Simulation summary

When the (103) surface of SrSn4Te5 in Immm (ending in SnTe over SnTe and SrTe, from the bulk band edges) is calculated with HSE06, the surface ionization potential is 4.1 eV.